PET-OMat-S (machine-learned potential) predicts that tetragonal Hf5NbCo4 (P4/mmm) has a unit cell volume (10 atoms) of 166.1 Å³.
r2SCAN meta-GGA gives monoclinic Ba24Cr7WO48 (Cm) a unit cell volume (160 atoms) of 3253 Å³.
DFT (PBEsol) gives tetragonal BaZn2AlSn (I4mm) a unit cell volume of 232.8 Å³ and a number of formula units Z of 2.
r2SCAN meta-GGA gives orthorhombic NdThOs3Si3 (Pmmn) a unit cell volume (16 atoms) of 299.8 Å³.
SevenNet-0 (machine-learned potential) gives HfS2 (P21/c) a unit cell volume of 239.7 Å³ and a number of formula units Z of 4.
DFT (PBEsol) predicts that rhombohedral TaNb5Al7 (R3m) has a cell volume V (hexagonal axes, Z = 3) of 625.8 Å³.
r2SCAN+D4 predicts that B3 magnesium selenide has a unit cell volume of 208.3 Å³ and a number of formula units Z of 4.
DFT (PBEsol) predicts that CoOF (P41212) (remark: not the ground state) has a unit cell volume (12 atoms) of 114.3 Å³.
DFT-LDA gives Na3InCl6 (R-3) a cell volume V (hexagonal axes, 30 atoms) of 706.9 Å³.
B3LYP predicts that InTaO4 (F-43m) has a unit-cell volume of 719.2 Å³ and a number of atoms in the cell of 24.
DFT (PBEsol) predicts that monoclinic CdZn2SeS2 (Cc) has a unit cell volume (24 atoms) of 526.3 Å³.
DFT-LDA predicts that rhombohedral ordered AlAs0.5Sb0.5 (R3m) has a unit cell volume (hexagonal axes) of 303.5 Å³, a number of atoms in the cell of 12 and a volume per atom of 25.29 Å³.
r2SCAN meta-GGA gives alpha-ditantalum carbide (P-3m1) a cell volume V (3 atoms) of 41.42 Å³ and a volume per atom of 13.81 Å³.
r2SCAN meta-GGA gives tetragonal Ni6IrCu (P4/mmm) a unit cell volume (8 atoms) of 89.52 Å³ and a volume per atom of 11.19 Å³.
PBE+D3 predicts that rhombohedral InAlS3 (R32) has a unit cell volume (hexagonal axes, Z = 6) of 591.2 Å³ and a volume per atom of 19.71 Å³.
WC predicts that rock-salt tin monoarsenide (Fm-3m) has a cell volume of 186.9 Å³ and a number of atoms in the cell of 8.